First-principles data

At the rVV10 level, C44H34N2O6 (space group P-1, no. 2) shows a volume of the unit cell of 776.2 Å³ and a number of formula units Z of 1.

According to DFT-PBEsol, MnRh3Pt (space group P21/m, no. 11) (remark: not the ground state) has a volume of the unit cell of 135.6 Å³ and a number of formula units Z of 2.

According to SOGGA, Mg5TiSn2 (space group C222) has a volume of the unit cell of 331.9 Å³ and a number of atoms in the cell of 16.

At the DFT-HSE06 level, Ca2SnS4 (space group Pbam, no. 55) shows a volume of the unit cell of 319.2 Å³ and a number of formula units Z of 2.